Task: estimate the r²SCAN result for monoclinic Sm2SCl4 (C2/c, no. 15).
Answer: electron density of states mass 4.0 m_e, effective density of conduction states at 300 K 2e+20 per cm³, distance to the next conduction band 0.00 eV, hole mass 3.3 m_e, hole density of states mass 5.4 m_e and effective density of valence states at 300 K 3.1e+20 per cm³

Task: estimate the PBE0 result for the vacancy-Sn pair (V_In–Sn_Ga) in monoclinic InGaZnO4 (P2/m, no. 10) (compositionally ordered alloy) (remark: the host may rearrange around Sn_Ga–v_In(+1); Sn_Ga–v_In can rearrange into a lower defect; the host may rearrange around v_In(0)).
Answer: binding energy (positive if they attract) (Sn_Ga(+1) + v_In(0) → Sn_Ga–v_In(+1)) 0.21 eV